Computed values

At the r²SCAN+U shifted to the HSE06 gap level, Cs₂RbMnO₄ (#44) shows a real part of the refractive index for E ∥ a at 589 nm of 1.79, a refractive index at 589 nm for light polarized along b of 1.80 and a refractive index along the c axis at 589 nm of 1.80. Experimentally, BeO (P63mc) has a highest zone-centre phonon of 1097 cm⁻¹ (bromellite, Raman). According to PBEsol, wurtzite BeO (#186) (remark: without LO-TO splitting) has a maximum zone-center phonon frequency (no LO-TO splitting) of 872 1/cm. At the r²SCAN+U and HSE06 level, GaCrTeO₆ (#102) shows a piezoelectric stress coefficient e33 maximized over crystal orientation of 0.05 C m⁻², a longitudinal d_max of 0.2 pC/N, a largest shear piezoelectric strain coefficient of 0.3 pC/N, a magnitude of the hydrostatic piezoelectric strain constant of 0.1 pC/N, a largest longitudinal open-circuit electric field per unit uniaxial stress of 2.0 mV m/N and a largest electromechanical coupling k_t² of 0.0 %. According to r2SCAN, La₂PdN₂ (#139) has a N quadrupolar coupling magnitude of 1.40 MHz and a highest NQR transition frequency for N of 1.05 MHz. At the HSE06 level, Mg₂ScPd₂ (#12) shows a lowest Γ-point phonon frequency excluding acoustic modes (imaginary reported as negative) of 82.63 1/cm. At the r2SCAN level, CaCd4 (Immm) shows a main component Vzz of the EFG tensor at Ca of 0.87 ×10²¹ V/m², a ηQ(Ca) of 0.94, a Ca quadrupolar coupling magnitude of 0.858 MHz and a highest NQR transition frequency for Ca of 0.166 MHz. At the r2SCAN level, Y₃RhPd₂InSn₂ (#38) shows a real dielectric function ε1(633 nm) of 7.3 and an optical dielectric constant (imaginary part, 633 nm) of 18. At the r²SCAN+rVV10 level, C7H16N6O3 (P-1) shows a nearest-neighbour bond length d(H–O) of 0.98 Å, a nearest-neighbour bond length d(H–N) of 1.01 Å, a nearest-neighbour bond length d(C–H) of 1.08 Å, a nearest-neighbour bond length d(C–O) of 1.25 Å, a nearest-neighbour bond length d(C–N) of 1.32 Å and a C–C nearest-neighbor distance of 1.41 Å. At the HSE06 level, B₆TeO₁₂ (#58) shows a net magnetic moment μ of 0.0 Bohr magnetons per atom. According to r²SCAN+rVV10, CaEuI₄ (#10) has a net moment μ_net of the free-standing layer of 7 μB per formula unit, an out-of-plane distance between a layer's outermost nuclei of 3.63 Å, a single-layer strain on separation from the parent crystal of 0.0 %, a bulk interlayer spacing of 7.01 Å and a shortest interlayer contact of 4.22 Å. According to HSE06 with spin–orbit coupling, free holes in IrBiAs (#14) has a S (600 K, doping 1e+18 cm⁻³) of 186 μV/K, a S (600 K, doping 1e+19 cm⁻³) of 360 μV/K, a S (600 K, doping 1e+20 cm⁻³) of 199 μV/K and a S (600 K, doping 1e+21 cm⁻³) of 74 μV/K. According to r2SCAN, Hf₆RuAl₂ (#189) has an average volume per atom of 20 A^3/atom. According to HSE06, the hafnium-zinc pair (HfAl–ZnAl) in wurtzite AlN (#186) has a net spin magnetic moment ms at defect charge +1 of 1 μ_B, a net spin magnetic moment ms at defect charge 0 of 0 μ_B and a net spin magnetic moment ms at defect charge -1 of 1 μ_B. According to r2SCAN, La₂RuZnC (#123) has an unscreened free-electron (Drude) plasma energy of 3.86 eV, an unscreened plasma energy (minimum over polarisation directions) of 3.76 eV, a localised surface plasmon Q factor (−ε1/ε2) for 633 nm light of 0.32, a solar absorptivity of the opaque material of 43 % and a visible light transmittance of a 10 nm film of 30 %. According to r2SCAN, Y₂MnAlC (#123) has an imaginary dielectric function ε2 (interband only) at 0.5 eV of 12, an imaginary dielectric function ε2 (interband only) at 0.75 eV of 13, an imaginary dielectric function ε2 (interband only) at 1 eV of 28, an imaginary dielectric function ε2 (interband only) at 1.25 eV of 24, an imaginary dielectric function ε2 (interband only) at 1.5 eV of 18 and an imaginary dielectric function ε2 (interband only) at 2 eV of 19. According to r²SCAN+D3(BJ), Hf2TiS6 (C2/m) has an average volume per atom of 21 A^3/atom. At the r2SCAN level, ScTi₅N₆ (#12) shows a stiffness matrix element C46 of 20.3 GPa. According to r2SCAN, BaAuZn₂Ge (#107) has a median phonon energy weighted by contribution to the resistivity at 77 K of 7.3 meV. According to r2SCAN, Mg₄CoPt₃Sb₄ (#215) has an average volume per atom of 20 A^3/atom. At the N12 level, sodium on the cadmium site (NaCd) (site 3 of 3) in CuCd₆InO₈ (#111) (1 in 12) (remark: doubtful: it includes the strain energy of another functional's geometry) shows an energy of substitution of -0.5 eV. At the SevenNet-0 (machine-learned potential) level, La₂Ir₂Zn (#71) shows a formation energy per atom of -0.7 eV per atom. According to r2SCAN, the dilute limit of Pt doping in MnP-type NiGe (remark: it replaces Ni; with a chemical potential of -0.53 eV for the replaced atom) has a dissolution energy from the elemental solute of -0.86 eV. According to r2SCAN, Hf3Ru4Ga (Pmmm) has an intraband plasma frequency of 4.22 eV, a root mean square (RMS) electron velocity on the Fermi surface of 6.12 ×10⁵ m/s, a ρ·λ of 17.8 ×10⁻¹⁶ Ω m², a lowest free-carrier plasma energy of 3.52 eV, a Drude plasma energy (maximum over directions) of 5.02 eV and a resistivity–mean free path product along the best axis of 13.5 ×10⁻¹⁶ Ω m². According to r2SCAN, Ba₃AlF₉ (#62) has an n-type DOS effective mass of 0.50 m0, a Nc at 300 K of 8.9e+18 per cm³, an energy separation between the two lowest conduction bands of 0.42 eV, a hole effective mass of 3.7 m0, a valence band DOS mass of 10 m0 and a hole effective density of states (Nv) at 300 K of 8.1e+20 per cm³.